DFT results

When CaFe3N3 (P21/m) is calculated with DFT (r2SCAN), the average electron effective mass is 4.50 m0.